| Crystal | Space group | Case | Functional | Remark | Softest optical mode frequency at q = 0 (negative if unstable) [cm^-1] |
|---|---|---|---|---|---|
| triclinic AtTe | P-1 | - | rVV10 | doubtful: this method may have relaxed the cell to another structure than the given one | 12.95 |
| L12 AgPt<sub>3</sub> | Pm-3m | under biaxial strain of +2.4% in the (001) plane, other dimensions fixed | r²SCAN | - | 100.5 |